DFT results

Compound, Space group, System, Method, Remark, Result
Sn3Se2Te, "P-3m1, No. 164", at the lattice parameters of Ge3Se2Te, rev-vdW-DF2, -, shear modulus (Hill average) 30.98 GPa; Young's modulus (Hill average) 83.50 GPa; Poisson's ratio (Hill average) 0.347
HfSn3O8, "P2, No. 3", -, PET-OMat-S (machine-learned potential), -, volume 12.4 Å³/atom
ScCoPdAl, F-43m, -, DFT-r2SCAN, -, formation energy -0.70 eV/atom
CsZnZrTe3, "P2_1/m, No. 11", -, r2SCAN+rVV10, -, formation energy -0.98 eV/atom
VNi5, "P4/mmm, No. 123", -, MACE-MPA-0 (machine-learned potential), without LO-TO splitting, highest zone-center phonon frequency 265 cm-1
Sr2Pd6ZnAs, C2/m, -, DFT-r2SCAN, -, mean Bader charge (Sr) 1.44 e; mean Bader charge (Pd) -0.50 e; mean Bader charge (Zn) 0.21 e; mean Bader charge (As) -0.10 e
Ir2P in contact with diamond(111), -, -, DFT-r2SCAN, -, interface energy 2.47 J/m²
Li2CaHfF8, "I-4, No. 82", at 300 kelvin, DFT-r2SCAN, -, lattice thermal conductivity 3.9 W/(m K); isotopically pure lattice thermal conductivity 4.0 W/(m K); lattice thermal conductivity in 100 nm grains 2.8 W/(m K); lattice thermal diffusivity 1.3 mm²/s; isochoric heat capacity 3.01 MJ/(m³ K); heat capacity weighted anharmonic linewidth percent of frequency 2.7
AgGaCl5, "C2/c, No. 15", -, r2SCAN+rVV10, -, "electrons per atom (filled shells, Ag 4d) 9.5; band centre from the valence band top (filled shells, Ag 4d) -3.16 eV; electrons per atom (filled shells, Ga 4s) 0.9; band centre from the valence band top (filled shells, Ga 4s) -8.43 eV; electrons per atom (filled shells, Ga 4p) 1.5; electrons per atom (filled shells, Cl 3p) 5.4"
K2HgSe, Fm-3m, -, DFT-r2SCAN, -, r2SCAN gap without the coupling 2.25 eV
Cu2Al2Te3S, "C2, No. 5", "(001)-oriented surface, outermost layer Cu, subsurface Te, from the bulk band edges", r2SCAN+rVV10, -, surface electron affinity 3.52 eV
Ba2PtSnO6, "R-3m, No. 166", -, DFT-r2SCAN, has imaginary modes; without LO-TO splitting, highest zone-center phonon frequency 790 cm-1
Ba2ZnGe2O7, "P-42_1m, No. 113", Sb replacing Ge, r2SCAN with HSE06 band edges, -, emission width at 300 K (hole capture at charge 0) 0.78 eV
CaBiFe2O6, R3, -, r2SCAN+U, -, elastic constant (C15) -5.7 GPa
Pb2ZnO2I2, "C2/m, No. 12", -, r2SCAN shifted to the HSE06 gap + SOC, -, onset of direct absorption at 1 per μm 2.85 eV; calculated onset above band gap 0.03 eV; onset of direct absorption at 10 per μm 3.30 eV; direct absorption at 589 nm 0.00 per μm; efficiency of an ideal solar cell 0.5 μm thick by direct absorption 6.1 %
Na2Ba2UO2S4, P-1, -, DFT-r2SCAN, -, "rms displacement at 298 K (U, a) 0.081 Å; rms displacement at 298 K (U, b) 0.084 Å; rms displacement at 298 K (U, c) 0.080 Å; rms displacement at 298 K (O, a) 0.095 Å; rms displacement at 298 K (O, b) 0.112 Å; rms displacement at 298 K (O, c) 0.105 Å"
Sc2Rh5ZnB2, P4/mbm, -, DFT-r2SCAN, -, phonon-limited resistivity at 300 K 36.0 μΩ cm
LaAuSi, "P6_3mc, No. 186", -, DFT-PBEsol, -, density 8.911 g/cm³; mean distance to the nearest neighbour 2.741 Å; lattice constant a 4.336 Å; lattice constant c 8.333 Å; mean distance from the Si site to its 3 nearest neighbours 2.506 Å
K2PbP4O12, "I-4, No. 82", -, DFT-r2SCAN, signs depend on the cell's orientation, electrons' part of the Pockels coefficient (r13) 0.03 pm/V; electrons' part of the Pockels coefficient (r63) 0.13 pm/V; electrons' part of the Pockels coefficient (r41) 0.13 pm/V; electrons' part of the Pockels coefficient (r51) 0.03 pm/V
Ta2FePtSn2, "I-42d, No. 122", free carriers (electrons), r2SCAN + SOC, "The undoped crystal's own electrons and holes change the coefficient by 10 μV/K or more up to 10¹⁸ per cm³ at 900 K, and the second set's often at heavier doping and lower temperature too. Those values hang on the gap, and on giving electrons and holes the same relaxation time. HSE06 gives these bands a gap of 1.33 eV", highest power factor over relaxation time (300 K) 7.4 ×10¹⁰ W/(m K² s); highest power factor over relaxation time (600 K) 17 ×10¹⁰ W/(m K² s); highest power factor over relaxation time (900 K) 31 ×10¹⁰ W/(m K² s)
Ca2SnVO6, "P2_1/c, No. 14", -, r2SCAN+U shifted to the HSE06 gap, -, onset of direct absorption at 1 per μm 2.97 eV; calculated onset above band gap 0.21 eV; onset of direct absorption at 10 per μm 4.59 eV; direct absorption at 589 nm 0.00 per μm; efficiency of an ideal solar cell 0.5 μm thick by direct absorption 3.7 %
CaTaO2N, "Pmc2_1, No. 26", -, DFT-r2SCAN, -, elastic constant (C11) 378 GPa; elastic constant (C12) 97.2 GPa; elastic constant (C13) 92.1 GPa; elastic constant (C22) 303 GPa; elastic constant (C23) 88.3 GPa; elastic constant (C33) 297 GPa
C4HN5, "P2_1/c, No. 14", "under uniaxial strain of +1.5% in the [100] direction, other dimensions fixed", rVV10, -, calculated smallest direct gap 3.844 eV
YScPt4Al2, P-6m2, -, DFT-r2SCAN, -, reflectance (450 nm) 44 %; reflectance (550 nm) 46 %; reflectance (633 nm) 53 %; reflectance (650 nm) 54 %